First-principles data

Formula; Symmetry; Functional; Energy above hull [meV/atom]; Cohesive energy [eV/atom]; States at Fermi level [per eV per atom]; Unenhanced Sommerfeld coefficient [mJ/(mol K²)]; Density [g/cm³]
NbMnAl; #74; DFT (r2SCAN); 0.0; 4.75; 0.34; 2.40; 6.33